Calculated properties

GGA-PBE predicts that A15 SnNb3 has a conventional cell volume of 150.5 Å³, a number of atoms in the cell of 8 and a volume per atom of 18.81 Å³.
HSE predicts that Sn2MgSrO6 [P-31m] has a conventional cell volume of 146.9 Å³, a number of atoms in the cell of 10 and a volume per atom of 14.69 Å³.
MACE-MPA-0 (machine-learned potential) predicts that Al2ZnO4 spinel has a conventional cell volume of 547.0 Å³, a number of atoms in the cell of 56 and a volume per atom of 9.768 Å³.
r²SCAN predicts that Pt2Ni3Co3Mn8 [Pm-3m] has a conventional cell volume (16 atoms) of 206.7 Å³.
SevenNet-0 (machine-learned potential) gives thortveitite-type Mn2P2O7 a conventional cell volume of 262.2 Å³ and a number of formula units Z of 2.
SevenNet-l3i5 (machine-learned potential) gives Ru2CuAl3 [P4/mmm] a conventional cell volume (Z = 1) of 81.02 Å³ and a volume per atom of 13.50 Å³.
GGA-PBE gives NiAuSb2 [P-3m1] a conventional cell volume (Z = 1) of 83.58 Å³.
HSE gives Cu3Pt5 [Cmmm] a conventional cell volume (Z = 2) of 224.7 Å³.
MACE-MPA-0 (machine-learned potential) predicts that CrV8 [I4/mmm] has a conventional cell volume of 234.1 Å³ and a number of formula units Z of 2.
r2SCAN+rVV10 gives Al8As6S3 [Cmc21] a conventional cell volume (Z = 4) of 1548 Å³.
PBE0 predicts that Na7EuBe8SiO32As7 [C2] has a conventional cell volume of 1380 Å³ and a number of formula units Z of 2.
r2SCAN+rVV10 predicts that Ga4InAs4P [R3m] has a conventional cell volume (hexagonal axes, 30 atoms) of 692.7 Å³.